Q: What does r²SCAN give for Heusler SnCo2Ti (No. 225)?
A: The unit cell volume (Z = 4) is 222.3 Å³ and the volume per atom is 13.90 Å³.

Task: estimate the r²SCAN result for alpha-tin (No. 227).
Answer: unit cell volume (8 atoms) 283.2 Å³

Q: What does SevenNet-0 (machine-learned potential) give for GaNi2Co (No. 123)?
A: The unit cell volume is 45.98 Å³ and the number of atoms in the cell is 4.

Q: What does GGA-PBEsol give for GaZn3Au4Ba2 (No. 115)?
A: The unit cell volume is 220.0 Å³, the number of atoms in the cell is 10 and the volume per atom is 22.00 Å³.

Q: What does r2SCAN+rVV10 give for VRuNiGa (I-4m2)?
A: The unit cell volume is 100.5 Å³ and the number of formula units Z is 2.

Task: estimate the MACE-MPA-0 (machine-learned potential) result for ordered Zn0.75Cd0.25SbP (No. 1).
Answer: unit cell volume (12 atoms) 297.6 Å³

Q: What does GAM give for HfSiO4 (P63mc)?
A: The unit cell volume (Z = 2) is 274.3 Å³.

Task: estimate the r2SCAN-L result for zincblende aluminum phosphide (No. 216).
Answer: unit cell volume 163.0 Å³ and number of formula units Z 4

Task: estimate the GGA-PBE result for Mg3SeTe2 (No. 187).
Answer: unit cell volume 150.5 Å³ and number of atoms in the cell 6

Task: estimate the r²SCAN result for Ba3NaP (No. 194).
Answer: unit cell volume (Z = 2) 549.5 Å³

Task: estimate the r2SCAN+rVV10 result for CoMnB (Fmmm).
Answer: unit cell volume (24 atoms) 210.5 Å³ and volume per atom 8.771 Å³

Q: What does rVV10 give for GaS (R-3m)?
A: The unit cell volume (hexagonal axes) is 269.6 Å³ and the number of formula units Z is 6.

Task: estimate the GGA-PBE result for ordered Ga0.5Al0.5As (No. 156).
Answer: unit cell volume 95.86 Å³, number of atoms in the cell 4 and volume per atom 23.96 Å³

Task: estimate the revPBE+D3 result for spinel V2MnO4 (remark: D3 may have made this false).
Answer: unit cell volume 594.2 Å³ and number of formula units Z 8

Task: estimate the r²SCAN result for In2PtMg (No. 63).
Answer: unit cell volume (16 atoms) 331.5 Å³ and volume per atom 20.72 Å³

Task: estimate the r²SCAN result for rhombohedral aluminum carbide (No. 166).
Answer: unit cell volume (hexagonal axes) 239.8 Å³ and number of formula units Z 3

Q: What does GFN1-xTB (tight binding) give for In8N7As (Fmm2)?
A: The unit cell volume (Z = 4) is 1165 Å³.

Q: What does HSE06 give for Cd2MgPClI2 (No. 6)?
A: The unit cell volume (Z = 1) is 239.4 Å³ and the volume per atom is 34.21 Å³.

Q: What does r2SCAN+rVV10 give for TcBi30PbSe40S8 (No. 1)?
A: The unit cell volume is 2348 Å³ and the number of formula units Z is 1.

Q: What does GGA-PBEsol give for ZnRu3Ta8 (No. 123)?
A: The unit cell volume (Z = 1) is 194.6 Å³.

Task: estimate the GGA-PBE result for GaInO3 (No. 155).
Answer: unit cell volume (hexagonal axes, 30 atoms) 349.4 Å³

Q: What does rMS-RPBEl give for PdBaPO6 (No. 149)?
A: The unit cell volume (9 atoms) is 125.2 Å³.

Task: estimate the GGA-PBEsol result for Pd2V (No. 71).
Answer: unit cell volume (6 atoms) 83.30 Å³ and volume per atom 13.88 Å³

Task: estimate the PET-OMat-S (machine-learned potential) result for Ni2Pd3CoFe2 (No. 38).
Answer: unit cell volume (16 atoms) 206.7 Å³